Calculated properties

1. WAl in P4/nmm: PBEsol density of states within about 0.2 eV of the Fermi level 0.467 states/eV per atom, mean Fermi velocity 4.326 10⁵ m/s, shear modulus (Hill average) 115.5 GPa, Young's modulus (Hill average) 289.7 GPa, elastic constant C11 311.1 GPa, elastic constant C12 142.6 GPa
2. Mn2N (dimanganese nitride) in Pnnm, +2% biaxial strain in the (001) plane, other dimensions held: PBEsol density of states within about 0.2 eV of the Fermi level 0.741 states/eV per atom, spin polarisation near the Fermi level 0.02 %, largest spin moment on one atom 1.768 μB, energy relative to the unstrained cell 11.39 meV/atom, mean in-plane stress, positive in tension 9.652 GPa; vs expt.: unstrained Mn2N (orthorhombic, Pbcn): ordered moment = 1.6 μB (for Mn, 120 K)
3. La2Ni in I4/mcm: HSEsol density of states within about 0.2 eV of the Fermi level 0.882 states/eV per atom
4. CoSi (cobalt monosilicide) in P21/c: WC density of states within about 0.2 eV of the Fermi level 0.164 states/eV per atom
5. Ti2Ag in I4/mmm, +1.5% uniaxial strain along [100]: LDA density of states within about 0.2 eV of the Fermi level 0.679 states/eV per atom, mean Fermi velocity 3.298 10⁵ m/s
6. Ni2CuAl3 in Cmmm, at 20 GPa: HSE06 density of states within about 0.2 eV of the Fermi level 0.194 states/eV per atom
7. La2Rh6BC in Fm-3m, on the lattice of Sm2Rh6BC: HISS density of states within about 0.2 eV of the Fermi level 0.250 states/eV per atom
8. ZrTi3Ge2 in I4mm: vdW-DF3-opt2 density of states within about 0.2 eV of the Fermi level 0.952 states/eV per atom
9. TaRu2Ge in Fm-3m: optB88-vdW density of states within about 0.2 eV of the Fermi level 1.423 states/eV per atom, mean Fermi velocity 1.926 10⁵ m/s
10. Mg4ZnGa in P4/mmm, +3% uniaxial strain along [100]: LDA (VWN) density of states within about 0.2 eV of the Fermi level 0.381 states/eV per atom
11. Hf2ZnN in R-3m: PBEsol density of states within about 0.2 eV of the Fermi level 0.417 states/eV per atom, mean Fermi velocity 4.471 10⁵ m/s, shear modulus (Hill average) 89.68 GPa, Young's modulus (Hill average) 225.2 GPa, elastic constant C11 305.1 GPa, elastic constant C12 65.26 GPa
12. VAu3 in Pm-3m, on the lattice of VRh3: PBEsol density of states within about 0.2 eV of the Fermi level 0.845 states/eV per atom, mean Fermi velocity 2.515 10⁵ m/s, spin polarisation near the Fermi level 20.74 %, largest spin moment on one atom 2.416 μB
13. Pd3Cu5 in Cmmm, +2.4% uniaxial strain along [001], other dimensions held: r2SCAN density of states within about 0.2 eV of the Fermi level 0.381 states/eV per atom, energy relative to the unstrained cell 4.867 meV/atom, uniaxial stress, positive in tension 4.943 GPa
14. Nb3Si2 in P4/mbm, -0.8% biaxial strain in the (100) plane: WC density of states within about 0.2 eV of the Fermi level 0.696 states/eV per atom
15. Au4SrAs2 in R-3m: LDA density of states within about 0.2 eV of the Fermi level 0.190 states/eV per atom
16. LaAuCuGa2 in P4/nmm, (110) surface, 6.5 Å film: PBEsol density of states within about 0.2 eV of the Fermi level 0.844 states/eV per atom